First-principles data

According to HISS, LaCoSi2 in #63 (remark: other calculations of this phase find no net moment) has a total magnetic moment of 1.57 μB/formula unit.
According to HISS, PrPdGa in #62 (remark: other calculations of this phase find no net moment) has a magnetic moment per formula unit of 2.13 μB.
At the PBEsol level, GdPdBi in F-43m (remark: other calculations of this phase find no net moment) shows a magnetic moment of 7.00 μB/formula unit.
At the r²SCAN level, Cr3Fe2Si2 in #160 shows a magnetic moment of 2.32 μB per formula unit.